Computed values

| Compound | Case | Functional | Remark | Pair binding energy (Fermi level at the host's own trapped hole's level, energy released on pairing) [eV] |
|---|---|---|---|---|
| monoclinic HfO2 | Li_i-N_O | HSE06 | N_O–Li_i(+6) may not be converged; the host may rearrange around N_O(+6); N_O(+6) may not be converged | -0.43 |